{"compound": "KZn2(BO3)F2", "space_group": "R32", "method": "HSE06, on the structure from r²SCAN", "electronic permittivity in HSE06": 2.46}
{"compound": "orthorhombic Li2BeF4", "space_group": "No. 63", "method": "HSE06, on the structure from r²SCAN", "electronic permittivity in HSE06": 1.89}